Calculated properties

According to HSE06, triclinic C$_{18}$H$_{12}$N$_6$NiS$_4$ (P$\bar{1}$) has a calculated band gap of 2.09 eV.
According to HSE06, cubic LiTaOsSi (F$\bar{4}$3m) has a calculated band gap of 1.10 eV.